First-principles data

When AuInPd (F-43m) is calculated with PBEsol (remark: doubtful: the cell and its end members may not have kept one structure), the AuIn2–AuPd2 mixing energy (Fm-3m endmembers as reference) is -224.8 meV per atom.